| formula | space group | system | functional | surface EA [eV] |
|---|---|---|---|---|
| Na2S2O6·2H2O | Pnma | (011) surface, ending in H over O, from the bulk band edges | r2SCAN meta-GGA | 1.1 |
| monoclinic CsHMnO10P3(1 0 0) | C2, No. 5 | terminated by a half layer of O, with P, O, a half layer of O and O beneath, from the bulk band edges | HSE06 hybrid DFT | 6.6 |
| orthorhombic BiCuF2S(1 1 0) | Cmcm, No. 63 | 14.7 Å thick film | AM05 | 3.3 |
| tetragonal FGaMoO4(0 0 1) | P4/nmm, No. 129 | 8.0 Å thick film | DFT-LDA | 5.3 |
| monoclinic Ca3Sb4Sr2(1 0 0) | P21/c, No. 14 | Sb-terminated, with Sr beneath, from the bulk band edges | r2SCAN+rVV10 | 4.4 |
| inverse spinel magnesium ferrite(0 1 1) | Imma, No. 74 | terminated by a half layer of Mg, with Fe beneath, from the bulk band edges | r2SCAN+U | 2.4 |
| beta-lanthanum disulfide(1 0 0) | - | 8.0 Å thick film | HISS | 3.8 |
| InAlSe2 | C2/c | (001) surface, 12.3 Å film | TASK | 3.1 |